Calculated properties

[GAM] Y₄SiGe₃ (space group Cm): density of states within about 0.4 eV of the Fermi level = 0.496 states/eV per atom, energy of mixing from YSi and YGe in the Cmcm structure = 19.03 meV/atom
[r2SCAN+U] strontium copper tantalum oxide (Sr₃CuTa₂O₉) (space group C2/m): field gradient Vzz (Cu) = -20.6 ×10²¹ V/m², field gradient's asymmetry (Cu) = 0.03, quadrupole coupling size (Cu) = 110 MHz, highest NQR line (Cu) = 54.8 MHz, field gradient Vzz (Ta) = -3.60 ×10²¹ V/m², field gradient's asymmetry (Ta) = 0.56